First-principles data

## cubic perovskite TlNiF3 [Pm-3m]
mBJ results
hole mass (harmonic mean over directions): 2.019 m_e
largest spin moment on one atom: 1.849 μB